First-principles data

Formula, Space group, Case, Theory, Remark, Result
D03 Fe3Co, Fm-3m, "Fe migration by the interstitial mechanism, path: the easiest", r2SCAN on a learned potential's paths, -, migration barrier 0.24 eV
orthorhombic Y2RhPtAl4, Amm2, -, DFT-r2SCAN, -, formation energy -0.98 eV per atom
glaserite-type Rb3Lu(PO4)2, -, -, DFT-r2SCAN, -, mean Bader basin volume (Rb) 24.7 Å³; mean Bader basin volume (Lu) 11.8 Å³; mean Bader basin volume (P) 2.7 Å³; mean Bader basin volume (O) 16.5 Å³
SnS/GaSe bilayer, -, -, HSE06 with r2SCAN's spin-orbit shift, -, theoretical lower sheet's gap 2.983 eV; theoretical upper sheet's gap 2.126 eV
orthorhombic ordered Hf0.5Zr0.5RhPdAg, Pmmm, superlattice with 1/1 periodicity, DFT-r2SCAN, -, density of states within about 0.4 eV of the Fermi level 0.305 states/eV per atom
orthorhombic Ba4AuZn3, Pmm2, -, DFT-r2SCAN, -, shear modulus 4.7 GPa; Young's modulus 13.2 GPa; Poisson ratio 0.41; density 5.64 g/cm³; hydrostatic bulk modulus 23.8 GPa; universal anisotropy index 5.2
tetragonal La2MgSn, P4/mmm, -, DFT-r2SCAN, -, bulk modulus 46 GPa
triclinic Zn6Ga2Al, P-1, -, DFT-r2SCAN, -, interband ε2 (0.5 eV) 162; interband ε2 (0.75 eV) 78; interband ε2 (1 eV) 41; interband ε2 (1.25 eV) 35; interband ε2 (1.5 eV) 30; interband ε2 (2 eV) 25
NdSF(001) (P4/nmm) deposited on CaI2(0001) (P-3m1), -, -, r2SCAN+rVV10, -, work of separation 0.230 J/m²; shortest distance across 3.81 Å; interface dipole 0.422 eV
tetragonal Mg5Pt4In, P4/mmm, -, DFT-r2SCAN, -, mean Bader basin volume (Mg) 5.5 Å³; mean Bader basin volume (Pt) 27.1 Å³; mean Bader basin volume (In) 31.8 Å³
Fm-3m HfC(100) on F-43m BeTe(110), -, -, r2SCAN+rVV10 with HSE06 band edges, this method failed a lab check: a barrier's change between two metals on one substrate, electron barrier 2.41 eV; hole barrier -0.03 eV
orthorhombic LiCuNpS3, Cmcm, -, DFT-r2SCAN, -, volume 20.2 Å³ per atom
orthorhombic Ti2NiCu3, Fddd, -, DFT-r2SCAN, -, quadrupole coupling size (Ni) 3.40 MHz; highest NQR line (Ni) 1.76 MHz
triclinic MgFe2SbO6, P1, -, r2SCAN+U, -, shear modulus 75.3 GPa; Young's modulus 197 GPa; Poisson ratio 0.31; density 5.43 g/cm³; hydrostatic bulk modulus 173 GPa; universal anisotropy index 0.22
Sr2CaTi3O9, P4/mmm, -, DFT-r2SCAN, -, energy above hull 23 meV/atom; cohesive energy 6.45 eV/atom; density 4.73 g/cm³
tetragonal Ho5Tl3, I4/mcm, -, DFT-r2SCAN, -, interband ε2 (3 eV) 9.2; interband ε2 (5 eV) 9.0
orthorhombic Y4Rh3Si, Pmm2, -, DFT-r2SCAN, "metallic, and in good metals electrons carry most of the heat", bulk over shear modulus 4.01; longitudinal sound speed 4.35 km/s; transverse sound speed 1.88 km/s; mean sound speed 2.13 km/s; Debye temperature 228 K; minimum lattice thermal conductivity 0.58 W/(m K)
Al(111) (Fm-3m) deposited on Sr3V2O8(0001) (R-3m), -, -, r2SCAN+rVV10 with HSE06 band edges, this method failed a lab check: a barrier's change between two metals on one substrate, electron barrier 0.621 eV; hole barrier 4.61 eV
As2OSeS, P1, -0.8% biaxial strain in the (010) plane, HSE06+D3(BJ), -, volume 20.0 Å³ per atom
interstitial Cl at the HfSi2(010)/Si(001) interface, -, areal density 1.69 × 10¹⁴ cm⁻², DFT-r2SCAN, another sort of site lies lower; a lone dopant may differ; an idealized interface; this method failed its lab check, shift of the electron barrier (doped less clean) 0.12 eV
CuCdGaS3, Cm, "(010) surface, 3.8 Å film", HSE12s, -, surface ionization energy 6.21 eV
rhombohedral PbNi(BO3)2, R-3, start: r²SCAN, G₀W₀@r2SCAN, -, band gap by G0W0 from r2SCAN 2.67 eV; least direct gap within one spin by G0W0 from r2SCAN 2.76 eV; splitting of the conduction edge between the spins by G0W0 from r2SCAN 0.00 eV; splitting of the valence edge between the spins by G0W0 from r2SCAN 0.00 eV
Rb3SbSe4, Pnma, -, r2SCAN+rVV10, -, "electrons per atom (filled shells, Rb 4p) 6.0; band centre from the valence band top (filled shells, Rb 4p) -10.27 eV; electrons per atom (filled shells, Sb 5s) 1.4; band centre from the valence band top (filled shells, Sb 5s) -9.92 eV; electrons per atom (filled shells, Sb 5p) 2.6; electrons per atom (filled shells, Se 4p) 4.8"
monoclinic TlH2Cl3, C2/c, -, DFT-r2SCAN, -, volume 22.9 Å³ per atom
TaN(110)–monolayer MoS2 interface, -, -, r2SCAN+rVV10 with HSE06 band edges, "this method failed a lab check: a barrier's change between two contacts, against spectra", electron barrier 0.565 eV; hole barrier 1.513 eV
monoclinic La4AsSeS2, P2/m, -, r2SCAN+rVV10, -, bulk modulus 80 GPa
orthorhombic LaAgZn, Pnma, -, DFT-r2SCAN, -, states at the Fermi level per eV per atom of its element (La 5d) 1.02; states at the Fermi level per eV per atom of its element (La 4f) 0.12; states at the Fermi level per eV per atom of its element (Ag 4d) 0.045; states at the Fermi level per eV per atom of its element (Zn 3d) 0.006
spinel MgSc2Se4, Fd-3m, -, r2SCAN+rVV10, -, density 4.14 g/cm³; energy above competing phases 1 meV/atom; cohesive energy 4.84 eV/atom
monoclinic Sr2CoNpO6, P21/c, -, r2SCAN+U, -, electron mass (at 11° from [10−1]) 8.6 m_e; electron mass (along b) 10 m_e; electron mass (at 25° from [101]) 11 m_e
monoclinic NaAu(NO3)4, P21/c, -, DFT-r2SCAN, -, field gradient Vzz (Na) 0.94 ×10²¹ V/m²; field gradient's asymmetry (Na) 0.71; quadrupole coupling size (Na) 2.37 MHz; highest NQR line (Na) 1.28 MHz
orthorhombic YCdInS4, Imma, -, r2SCAN shifted to the HSE06 gap, -, theoretical onset above band gap 0.12 eV; onset of direct absorption at 10 per μm 3.59 eV; direct absorption at 589 nm 0.00 per μm; efficiency of an ideal solar cell 0.5 μm thick by direct absorption 16.5 %
blue gold (AuIn2), -, +1% (110) biaxial strain, DFT-PBEsol, -, "density of states within about 0.2 eV of the Fermi level 0.347 states/eV per atom; mean Fermi velocity 11.47 10⁵ m/s; energy relative to the unstrained cell 0.990 meV/atom; mean in-plane stress, positive in tension 0.897 GPa"